ZnTa2O6 in Pbcn, Mn on Zn's site
functional: r2SCAN with HSE06 band edges
zero-phonon line (ZPL) for electron capture at q = +2: 2.47 eV
reorganisation energy λ for electron capture by a centre of charge +2: 1.14 eV
mean energy of the phonons coupled to electron capture by a center of charge +2: 74 meV
lower-bound Huang-Rhys factor for capture of an electron by the defect with charge +2: 15.5
classical energy barrier to non-radiative electron capture by the defect in charge state +2: 0.38 eV
E_em (radiative e⁻ capture, initial charge +2): 1.32 eV

MgAl2S4 in R-3m, Li dopant on a Mg site (LiMg), in the growth that favours it most
functional: r2SCAN+rVV10 with HSE06 band edges
formation energy in the 0 charge state with the Fermi level at the valence band maximum: 1.46 eV
formation energy in the -1 charge state with the Fermi level at the valence band maximum: 2.23 eV

Ba3SnS5 in Pnma, In dopant on a Sn site (InSn)
functional: the study of a defect (r2SCAN, against HSE06's band edges)
E_f(defect) at E_F = (E_V + E_C)/2 for the most favorable chemical potentials: -0.26 eV

CsBiN in C2/m
functional: r2SCAN+rVV10
imaginary part of the interband dielectric function at 0.5 eV: 19
imaginary part of the interband dielectric function at 0.75 eV: 14
imaginary part of the interband dielectric function at 1 eV: 12
imaginary part of the interband dielectric function at 1.25 eV: 10
imaginary part of the interband dielectric function at 1.5 eV: 8.3
imaginary part of the interband dielectric function at 2 eV: 6.9

D022-TiGa3 in I4/mmm
functional: r2SCAN, from the Fermi surface
⟨ω_p⟩: 4.83 eV

KScSn2Br8 in P2/m
functional: r2SCAN+rVV10
3p orbital population per K atom (occupied states): 6.0
mean energy of the filled potassium 3p states measured from the valence band edge: -12.51 eV
3d orbital population per Sc atom (occupied states): 1.5
5s orbital population per Sn atom (occupied states): 2.0
mean energy of the filled tin 5s states measured from the valence band edge: -5.06 eV
5p orbital population per Sn atom (occupied states): 1.4

melt-quenched amorphous Si0.87K0.13O1.805
functional: r2SCAN+rVV10
remark: a learned potential made the glass
density: 2.202 g/cm3
elastic modulus: 52.845 GPa
average cation coordination number: 4.379
mean bond length: 1.902 angstrom
formation energy: -2.933 eV atom⁻¹

CaCu3Ir4O12 in Im-3
functional: DFT-HSE06
computed spin-resolved band gap (one channel): 2.89 eV

CaIr3Si2 in P6/mmm
functional: DFT-r2SCAN
Drude plasma frequency: 6.37 eV
rms Fermi velocity ⟨v_F²⟩^(1/2): 8.62 ×10⁵ m/s
ρλ: 11.2 ×10⁻¹⁶ Ω m²
ħω_p,min: 3.52 eV
maximum plasma energy ħω_p: 9.84 eV
ρλ along the most favorable axis: 5.07 ×10⁻¹⁶ Ω m²

Cr2VS4 in C2/m, at 300 K
functional: DFT-r2SCAN
frequency below which phonons contribute 50% of κ_L in 100 nm grains: 103 1/cm
frequency below which phonons contribute 90% of κ_L in 100 nm grains: 186 1/cm

MgNiZn in Imma
functional: DFT-r2SCAN
imaginary part of the interband dielectric function at 3 eV: 17
imaginary part of the interband dielectric function at 5 eV: 5.3

MgCr6P4(0001) slab in P-6m2, MgCr3P-terminated, with Cr3P3 beneath
functional: DFT-r2SCAN
WF: 3.9 eV

Rb2GdTmS4 in P-3m1
functional: r2SCAN+rVV10
total magnetic moment without the Tm 4f contribution: 0.00 μB per formula unit

MnCuAuGa in F-43m, 197Au Mössbauer spectrum
functional: DFT-r2SCAN
quadrupole splitting (QS) at the Au site: 0.00 mm/s

C18H12ClCu2N4O2 in Ama2
functional: r2SCAN+rVV10
2p orbital population per N atom (occupied states): 3.5
mean energy of the filled nitrogen 2p states measured from the valence band edge: -5.48 eV
1s orbital population per H atom (occupied states): 0.7
mean energy of the filled hydrogen 1s states measured from the valence band edge: -6.43 eV
3p orbital population per Cl atom (occupied states): 5.7
mean energy of the filled chlorine 3p states measured from the valence band edge: -1.31 eV

OsRuFe2P8 in C2/m
functional: PBEsol+U
atomic volume: 13 A^3/atom